First-principles data

potassium terbium dysprosium oxide (K3TbDy2O6) [C2/m] by DFT (r2SCAN) -> volume of the conventional unit cell (24 atoms) 385.7 Å³
ScVF6 [Fm-3m] by OFR2 -> volume of the unit cell (32 atoms) 486.2 Å³
scandium gallium oxide (ScGaO3) [Pm-3m] by DFT (r2SCAN) -> unit cell volume (5 atoms) 65.62 Å³
K2Pd2PtTe4 [C2/m] by DFT-LDA (remark: doubtful: it relaxed to a cell whose proportions differ from the given one's by over 8%) -> unit cell volume (Z = 2) 489.0 Å³